Calculated properties

SevenNet-0 (machine-learned potential) run on monoclinic Hg2MgTe3 (space group Cc) finished: bulk modulus = 34 GPa
r²SCAN+rVV10 run on orthorhombic ZnGdCsTe3 (space group Cmcm) finished: mean phonon frequency (Cs) = 54 cm-1, mean phonon frequency (Gd) = 95 cm-1, mean phonon frequency (Zn) = 125 cm-1, mean phonon frequency (Te) = 98 cm-1
DFT-r2SCAN run on rhombohedral OsCa3LiO6 (space group R-3c), (10-11)-oriented surface, outermost layer a half layer of LiCa, subsurface O finished: outer atoms move out from slab middle (Li) = -0.21 Å, outer atoms move out from slab middle (Ca) = -0.12 Å
r²SCAN with the gap of VASP's r²SCAN+rVV10, with independent particles run on cubic GaIn3P4 (space group P-43m), gap: own, wavelength: 193, period: 100, width: 30, height: 150 finished: film's refractive index n at 193 nm = 1.55, film's extinction coefficient k at 193 nm = 2.77
DFT-r2SCAN run on triclinic Mn3Gd2Sb4S12 (space group P-1) finished: mean electron mass = 0.69 m_e
HSE06 + SOC run on cubic GaLi (space group Fd-3m) finished: undoped carriers of each sign (300 K) = 1.9e+20 per cm³, undoped carriers of each sign (600 K) = 2.4e+20 per cm³, undoped carriers of each sign (900 K) = 3.1e+20 per cm³
DFT-r2SCAN run on Zr2FeIr (space group Fm-3m) finished: shear modulus = 61.3 GPa, Young's modulus = 164 GPa, Poisson ratio = 0.34, density = 10.4 g/cm³, hydrostatic bulk modulus = 168 GPa, universal anisotropy index = 0.09
DFT-HSE06 run on monoclinic CdAg2GeTeSe3 (space group Cm), point defect Sb_Ge finished: transition level above valence band (+1/0) = 0.67 eV, transition level below conduction band (+1/0) = 0.03 eV
DFT-r2SCAN run on tetragonal AlAuGeSe4 (space group I-4) finished: net moment = 0.00 μB/atom
r²SCAN+rVV10 run on monoclinic TaSe2 (space group Pm) finished: electrons per atom (filled shells, Ta 5d) = 3.9, electrons per atom (filled shells, Se 4p) = 4.3, band centre from the valence band top (filled shells, Se 4p) = -2.99 eV
r²SCAN+rVV10 with HSE06 band edges run on tetragonal SnO2(110) covered by cubic ScPtSb(110) finished: valence offset (film less substrate) = 3.62 eV, conduction offset (film less substrate) = 1.54 eV
rigid-ion Morse (force field) run on tetragonal GeSiO4 (space group I4_1md), uniaxial [110] strain of +2% finished: volume = 9.0 Å³/atom